{"compound": "RbCrMo2O8", "space_group": "P-3m1, #164", "method": "r2SCAN+U shifted to the HSE06 gap", "long-wavelength index of refraction": 1.90, "ε_inf": 3.59, "589 nm refractive index": 1.94, "long-wavelength birefringence": 0.001, "birefringence at 589 nm": 0.009, "Abbe's number": 25}
{"compound": "microcline KAlSi3O8", "method": "HSE", "HSE06 lattice thermal conductivity in the a direction at 300 K from the phonon BTE [W m⁻¹ K⁻¹]": 2.69, "b-axis lattice thermal conductivity at 300 K (HSE06, phonon BTE) [W m⁻¹ K⁻¹]": 2.58, "HSE06 lattice thermal conductivity κ_lat in the c direction at 300 K from the phonon Boltzmann equation [W m⁻¹ K⁻¹]": 2.21, "κ-weighted median phonon MFP (HSE06, BTE, 300 K) [nm]": 4.0, "mean lattice contribution to the thermal conductivity at 300 K with all elements monoisotopic (Boltzmann equation, HSE06) [W m⁻¹ K⁻¹]": 2.37, "four-phonon scattering rate normalized to the total rate for heat-carrying phonons at 300 K (BTE at the HSE06 level) [%]": 25.8, "measured": "thermal conductivity 2.47 W/(m K) (microcline, bulk mineral average, from water-saturated powder, needle probe), thermal conductivity 2.49 W/(m K) (microcline, polycrystal, 298 K, average over crystal orientations)"}
{"compound": "Ba2AgZn", "space_group": "Amm2", "method": "r²SCAN", "resistivity × MFP, worst axis [×10⁻¹⁶ Ω m²]": 32.9}
{"compound": "Mn2N", "space_group": "C2/m", "method": "r²SCAN", "magnitude of the N quadrupole coupling constant [MHz]": 0.410, "highest N NQR frequency [MHz]": 0.376}
{"compound": "HP-clinoenstatite magnesium metasilicate", "system": "-2.25% biaxial strain in the (001) plane", "method": "rigid-ion Morse (force field)", "remark": "doubtful: the cell's symmetry or starting geometry may have kept it from a lower structure", "frequency of the lowest Γ-point optical mode (negative values denote imaginary frequencies) [cm⁻¹]": 143.5}
{"compound": "Rb2NdYS4", "space_group": "P2/m, #10", "method": "HSE", "remark": "4f levels left out", "theoretical Eg [eV]": 3.16}
{"compound": "ordered NiSeBr0.5Cl0.5", "space_group": "Pmm2, #25", "method": "r2SCAN+rVV10", "shortest Ni–Cl bond length [Å]": 2.28, "shortest Ni–Se bond length [Å]": 2.34, "shortest Ni–Br bond length [Å]": 2.39}
{"compound": "YCoGa5", "space_group": "P4/mmm", "method": "r²SCAN", "elastic shear modulus [GPa]": 62, "Young's modulus E [GPa]": 153}
{"compound": "SrGa4O7", "space_group": "Pmn21", "method": "r2SCAN + SOC", "valence-band spin splitting Δv [meV]": 0.00, "spin-splitting energy ΔE (CB) [meV]": 0.00}
{"compound": "PdPtTeO6", "space_group": "P-31c, #163", "system": "at 600 K", "method": "r²SCAN", "κL [W m⁻¹ K⁻¹]": 7.4, "lattice thermal conductivity without isotope scattering [W m⁻¹ K⁻¹]": 7.4, "lattice thermal conductivity κL for 100 nm grains [W m⁻¹ K⁻¹]": 5.0, "lattice thermal diffusivity [mm²/s]": 2.3, "CV per unit volume [MJ/(m³ K)]": 3.19, "heat-capacity-weighted anharmonic phonon linewidth as a percentage of frequency": 1.6}
{"compound": "YAsP4", "space_group": "P21/m, #11", "method": "r²SCAN", "energy above the convex hull [meV per atom]": 15, "cohesive energy Ec [eV atom⁻¹]": 4.05, "mass per unit volume [g cm⁻³]": 3.77}
{"compound": "C8H16CuN8Ni", "space_group": "P-1, #2", "method": "r2SCAN+rVV10", "valence band edge splitting ΔEv between spin channels [eV]": 0.42, "opposite-spin conduction band edge above the CBM [eV]": 0.72}
{"compound": "ZnV2Te2O10", "space_group": "P-1, #2", "system": "at 600 K", "method": "r²SCAN", "intragrain lattice thermal conductivity along a for a grain size of 100 nm [W m⁻¹ K⁻¹]": 1.4, "κL along b in a single 100 nm grain [W m⁻¹ K⁻¹]": 2.1, "κL along c in a single 100 nm grain [W m⁻¹ K⁻¹]": 1.6}
{"compound": "SiSSe", "space_group": "Ima2, #46", "method": "r2SCAN-L", "remark": "doubtful: it includes the strain energy of another functional's geometry", "total energy with respect to the C2/m structure [meV per atom]": 2.75}
{"compound": "Nb2Pd4Pt", "space_group": "C2/m, #12", "method": "r²SCAN", "shortest Nb–Pt bond length [Å]": 2.72, "NN Pd–Pd separation [Å]": 2.73, "shortest Nb–Pd bond length [Å]": 2.75}
{"compound": "ScZnIn", "space_group": "F-43m, #216", "method": "r²SCAN", "mass per unit volume [g cm⁻³]": 5.86, "E_hull (compound itself excluded from the hull) [meV per atom]": 63, "cohesive energy Ec [eV atom⁻¹]": 3.05, "electronic density of states at the Fermi level N(EF) [per eV per atom]": 0.21}
{"compound": "MnFeCrSe4", "space_group": "P4122, #91", "method": "r²SCAN", "average atomic basin volume of manganese from Bader analysis [Å^3]": 14.9, "average atomic basin volume of iron from Bader analysis [Å^3]": 11.2, "average atomic basin volume of chromium from Bader analysis [Å^3]": 10.9, "average atomic basin volume of selenium from Bader analysis [Å^3]": 28.4}
{"compound": "HfTaMoPb", "space_group": "C2/m, #12", "method": "r²SCAN", "electronic density of states at the Fermi level N(EF) [per eV per atom]": 0.83}
{"compound": "Sr5Hf3F22", "space_group": "P21212", "method": "r²SCAN", "shortest Hf–F bond length [Å]": 2.06, "shortest Sr–F bond length [Å]": 2.35}
{"compound": "KNaSO4", "space_group": "P3m1, #156", "method": "HSE", "theoretical Eg [eV]": 7.08}
{"compound": "AgCuZrSe3", "space_group": "P21/m, #11", "method": "r²SCAN", "Vzz at the Ag nucleus [×10²¹ V/m²]": 8.31, "asymmetry parameter η of the Ag EFG tensor": 0.03, "Vzz at the Cu nucleus [×10²¹ V/m²]": -0.79, "asymmetry parameter η of the Cu EFG tensor": 0.54, "magnitude of the Cu quadrupole coupling constant [MHz]": 4.22, "highest Cu NQR frequency [MHz]": 2.21}
{"compound": "La2Cu(SeO3)4", "space_group": "P21/c, #14", "system": "neutral O vacancy (VO), site 4e at 0.06 0.11 0.83, O-rich", "method": "r²SCAN", "unrelaxed defect formation energy [eV]": 2.71, "net moment change [μ_B]": 0.0}
{"compound": "tetragonal zircon BiVO4", "space_group": "I41/amd", "system": "interstitial O", "method": "r2SCAN with HSE06 band edges", "no. of unpaired electrons for defect charge +1": 1, "no. of unpaired electrons for defect charge 0": 0.00, "no. of unpaired electrons for defect charge -2": 0.00}
{"compound": "NaTlPuBr6", "space_group": "P-31c, #163", "method": "r2SCAN+U", "V/N [Å^3/atom]": 37.3}
{"compound": "InP(111)B on rhombohedral InSe(0001)", "method": "r2SCAN+rVV10 with HSE06 band edges", "VBO (InP − InSe) [eV]": 1.09, "CBO (InP − InSe) [eV]": 1.35}
{"compound": "CaFe4(PO4)4", "space_group": "P-1, #2", "method": "r2SCAN+U", "average atomic basin volume of calcium from Bader analysis [Å^3]": 12.5, "average atomic basin volume of iron from Bader analysis [Å^3]": 10.6, "average atomic basin volume of phosphorus from Bader analysis [Å^3]": 2.8, "average atomic basin volume of oxygen from Bader analysis [Å^3]": 16.7}
{"compound": "Rb2Co2O3", "space_group": "Pnma, #62", "method": "r2SCAN+U", "Bader partial charge averaged over Rb sites [e]": 0.83, "Bader partial charge averaged over Co sites [e]": 1.11, "Bader partial charge averaged over O sites [e]": -1.30}
{"compound": "CsNaTe", "space_group": "P4/nmm", "method": "r2SCAN+rVV10", "vibrational free energy at 50 K [meV per atom]": 15, "vibrational free energy at 100 K [meV per atom]": 5, "vibrational free energy at 200 K [meV per atom]": -28, "vibrational free energy at 298 K [meV per atom]": -74, "vibrational free energy at 600 K [meV per atom]": -259, "vibrational free energy at 1000 K [meV per atom]": -564}
{"compound": "ordered Mg0.8Zn0.2Se", "space_group": "R3m, #160", "system": "-1.5% uniaxial strain along [1-100]", "method": "HSE", "theoretical Eg [eV]": 2.94}
{"compound": "HgGa2Si6Se2", "space_group": "R-3m, #166", "method": "HSE06 with spin-orbit coupling where it matters, at 300 K", "HSE06 electron DOS mass [m_0]": 2.28}
{"compound": "GaN covered by amorphous P0.8La0.2O2.3", "method": "r2SCAN with hybrid band edges", "remark": "a learned potential made the glass", "valence band offset (VBO, hole barrier) [eV]": 1.31}
{"compound": "ordered Rb0.5Li0.5SrI3", "space_group": "R3, #146", "method": "r2SCAN+rVV10", "energy above the convex hull [meV per atom]": 68, "cohesive energy Ec [eV atom⁻¹]": 3.24, "mass per unit volume [g cm⁻³]": 3.91, "formation enthalpy with spin-orbit coupling [eV atom⁻¹]": -1.719}